Pd7InSb2(1 0 0) slab [#139], film thickness 8.0 Å / r²SCAN / surface energy per unit area 1.1 J/m^2
Hf2RuAu6 [C2/m], (001) surface, 18.5 Å film / PET-OMat-S (machine-learned potential) / surface energy per unit area 1.3 J/m^2
Nb5CoGa2(1 1 1) slab [#140] / r²SCAN / surface energy per unit area 2.4 J/m^2
BaIn4O7(1 1 0) slab [#15] / r²SCAN / surface energy per unit area 0.9 J/m^2
In2O3 [Pbcn], (100) surface / r²SCAN / surface energy per unit area 1.3 J/m^2
KHgSnNb3S6 [P63], (0001) surface / r2SCAN+rVV10 / surface energy per unit area 0.3 J/m^2
Y3Sb2Te [Immm], (010) surface / r2SCAN+rVV10 / surface energy per unit area 0.7 J/m^2
HfPo(0 0 1) slab [#225], film thickness 5.9 Å / PBEsol+SOC (remark: doubtful: it includes the strain energy of another functional's geometry) / surface energy per unit area -0.4 J/m^2
VWCr2(1 1 0) slab [#225], film thickness 4.2 Å / MACE-MPA-0 (machine-learned potential) / surface energy per unit area 2.7 J/m^2
YZrB4 [P6/mmm], (11-20) surface, 8.0 Å film / HSE (remark: doubtful: it includes the strain energy of another functional's geometry) / surface energy per unit area 3.0 J/m^2
BaCuAg [P-6m2], (10-11) surface / r²SCAN / surface energy per unit area 0.6 J/m^2
half-Heusler ScPdBi(2 1 0) slab / r²SCAN / surface energy per unit area 1.2 J/m^2
Pt2Mo-type VNi2(0 0 1) slab [#71], Ni termination above V / r²SCAN / surface energy per unit area 3.0 J/m^2
LaCoSi2 [Cmcm], (150) surface / r²SCAN / surface energy per unit area 1.2 J/m^2
Cu2S [P63/mmc], (10-12) surface / r2SCAN+rVV10 (remark: perhaps lowered by a distortion) / surface energy per unit area 0.5 J/m^2
In4PbBi3(2 1 3) slab [#140] / r2SCAN+rVV10 / surface energy per unit area 0.5 J/m^2
Ti5TaC5(2 0 -1) slab [#12] / r²SCAN / surface energy per unit area 2.0 J/m^2
Bi2OS2(1 0 0) slab [#129], Bi2OS2 termination above Bi2OS2 / r2SCAN+rVV10 / surface energy per unit area 0.7 J/m^2
Li2Al4NbVN8(0 0 1) slab [#4] / r²SCAN / surface energy per unit area 1.8 J/m^2
Sr2RhF8(2 0 -1) slab [#12], F termination above F and Sr / r²SCAN / surface energy per unit area 0.4 J/m^2
ThHg6(0001) slab [#148] / r²SCAN / surface energy per unit area 0.4 J/m^2
K2Bi8Se13(2 0 -1) slab [#12] / r²SCAN / surface energy per unit area 0.3 J/m^2
Y2RuIr(1 1 4) slab [#123] / r²SCAN / surface energy per unit area 1.8 J/m^2
HfMoSi4(1 1 0) slab [#123], film thickness 9.1 Å / mBEEF (remark: doubtful: it includes the strain energy of another functional's geometry) / surface energy per unit area 1.8 J/m^2
Ti3CoPd2(1 1 0) slab [#123], film thickness 7.9 Å / GGA-PBEsol / surface energy per unit area 2.1 J/m^2
Ir2Al3(1 0 0) slab [#116] / r²SCAN / surface energy per unit area 1.8 J/m^2
Mn3P(0 0 1) slab [#63], film thickness 3.4 Å / r²SCAN (remark: not the ground state) / surface energy per unit area 1.2 J/m^2
Zn2Ti3O8 [P4332], (110) surface / r²SCAN / surface energy per unit area 0.8 J/m^2
monoclinic Cr3S4(0 0 1) slab, half a plane of Cr termination above S / r²SCAN / surface energy per unit area 1.5 J/m^2
Na3HgBi(01-15) slab [#160] / r2SCAN+rVV10 / surface energy per unit area 0.4 J/m^2
Fe6AlB2 [Immm], (110) surface / r²SCAN / surface energy per unit area 2.3 J/m^2
fcc Pr(1 0 0) slab [#225] / r2SCAN+rVV10 / surface energy per unit area 1.0 J/m^2